First-principles data

According to DFT (r2SCAN), the (0001) surface plane of trigonal C2Nb3Sn2Zr (space group P3m1) (top layer Sn, then Nb, C, Nb, Sn and Nb) has an E_vac − E_F of 5.01 eV. According to r2SCAN+U, monoclinic FeO7P2Pb (space group P21/c) has a m_e* (DOS) of 14 m0, an electron effective density of states (Nc) at 300 K of 1.4e+21 cm^-3, a ΔE to next CB (same spin) of 0.00 eV, a density of states effective mass of holes of 27 m0, a VB effective density of states at 300 K of 3.5e+21 cm^-3 and a splitting between the top valence band and the next same-spin band of 0.00 eV. According to DFT (r2SCAN), monoclinic AsIrZr2 (space group P21/m) has an average Bader volume per Zr atom of 14.1 Å3, an average Bader volume per Ir atom of 25.7 Å3 and an average Bader volume per As atom of 22.7 Å3. According to DFT-PBEsol, LaNiC2 (space group Amm2) has a formation enthalpy of -0.30 eV atom⁻¹. According to DFT (r2SCAN), rhombohedral Mg3O6Ru (space group R-3) has a density of states at the Fermi energy of 0.31 per eV per atom. According to DFT (r2SCAN), Cu2MgSiS4 (space group Pmn21) has a mass per unit volume of 3.43 g/cc, a decomposition energy (negative if stable) of 2 meV/atom and an atomisation energy per atom of 4.09 eV atom⁻¹. As measured, it has a density of 3.392 g/cm³ (orthorhombic, from X-ray cell). According to DFT (r2SCAN), Co2VGe (space group Fm-3m) has a formation enthalpy of -0.24 eV atom⁻¹. According to r2SCAN + SOC, orthorhombic Cr2FeIr3 (space group Cmmm) has a MCA constant of 3.91 MJ/m³. According to HSE06 + SOC, Ag2CdGeTe2Se2 (space group C2) has a ratio of electrical conductivity to relaxation time at 600 K without doping of 0.0045 ×10¹⁸ per Ω m s and a ratio of electrical conductivity to relaxation time at 900 K without doping of 0.074 ×10¹⁸ per Ω m s. According to DFT (r2SCAN), tetragonal GaGeLaMg2 (space group I4mm) has a n(La 5d) per atom summed over filled states of 2.3, a lanthanum 5d band centre (filled states only, Fermi level at zero) of -2.08 eV, a n(La 4f) per atom summed over filled states of 0.1, a lanthanum 4f band centre (filled states only, Fermi level at zero) of -1.50 eV, a n(Ga 4s) per atom summed over filled states of 1.3 and a gallium 4s band centre (filled states only, Fermi level at zero) of -6.52 eV. According to DFT (r2SCAN), orthorhombic B4CrEr (space group Pbam) has a max. spin moment in a sphere (excl. 4f moments) of 1.59 μB and an energy of the lowest competing magnetic order relative to the lowest altermagnetic order of -192 meV per magnetic atom. At the HSE06 with r2SCAN's spin-orbit shift level, MgCl2/antimonene bilayer shows a computed band gap of antimonene of 1.47 eV and a computed band gap of MgCl2 of 7.44 eV. At the hybrid DFT (HSE06) level, the (100) surface of Ti6Ni2N (space group C2/m) (10.1 Å film) shows an E_vac − E_F of 4.71 eV. At the hybrid DFT (HSE06) level, huntite-type lanthanum iron borate shows a computed lowest direct bandgap of 3.71 eV. At the DFT (r2SCAN) level, tetragonal AlMoZn2 (space group P4/mmm) (+3% shear, axes [100] and [001]) shows a lowest zone-centre optic mode frequency (negative when imaginary) of 168.2 1/cm. At the Boltzmann equation in r2SCAN level, hexagonal Al3As4Ga (space group P63mc) shows a relative coherence contribution to the lattice thermal conductivity at 300 K (BTE, r2SCAN) of 0.60 %, a ratio of κ_L in the most conductive direction to that in the least conductive at 300 K (Boltzmann transport, r²SCAN) of 1.04, a lattice thermal conductivity along the least conductive direction at 300 K (BTE, r2SCAN) of 41.12 W m-1 K-1, a r2SCAN BTE mode-averaged phonon linewidth normalized by frequency at 300 K of 0.35 % and a r²SCAN-calculated mean κ_ph at 300 K of 41.6 W m-1 K-1. At the DFT (r2SCAN) level, orthorhombic MgPt4 (space group Imma) shows a ħω_p of 5.07 eV, an RMS Fermi velocity of 5.01 ×10⁵ m/s, an electrical resistivity times electron MFP of 10.8 ×10⁻¹⁶ Ω m², a ħω_p,min of 3.84 eV, a max. plasma freq. of 6.08 eV and a figure of merit ρλ along the optimal transport axis of 8.58 ×10⁻¹⁶ Ω m². At the r2SCAN+rVV10 level, the (110) surface plane of cubic ruthenium ditelluride (space group Pa-3) shows a specific surface energy of 1.43 J/m^2. At the DFT (r2SCAN) level, cubic Ba2O6PaSc (space group Fm-3m) shows a n(Ba 5p) per atom summed over filled states of 5.9, a mean energy of the filled barium 5p states measured from the valence band edge of -11.09 eV, a n(Sc 3d) per atom summed over filled states of 1.2, a mean energy of the filled scandium 3d states measured from the valence band edge of -2.28 eV, a n(Pa 6d) per atom summed over filled states of 1.8 and a mean energy of the filled protactinium 6d states measured from the valence band edge of -2.74 eV. At the DFT (r2SCAN) level, the (112) surface plane of orthorhombic BNiV (space group Pnma) (spin-paired calculation) shows a specific surface energy of 3.21 J/m^2. According to r2SCAN+rVV10 and r2SCAN, monoclinic AgBS2 (space group C2/c) has a ν of the strongest IR band of 634 1/cm, an absolute infrared intensity of the most intense band of 834 km/mol, a total IR intensity of 1246 km/mol and a highest polar LO phonon frequency of 723 1/cm. At the DFT (r2SCAN) level, monoclinic Ba13GeO14 (space group P21/m) shows a mass per unit volume of 5.84 g/cc, a decomposition energy (negative if stable) of 41 meV/atom and an atomisation energy per atom of 5.17 eV atom⁻¹. At the DFT (r2SCAN) level, a neutral vanadium-site vacancy (v_V) in tetragonal GeSe8V4 (space group I-4m2) (V-rich chemical potentials) shows a formation energy before relaxation of 3.46 eV. According to DFT-PBEsol, cubic GeNbRh (space group F-43m) has a mean atomic volume of 17.2 Å³/atom.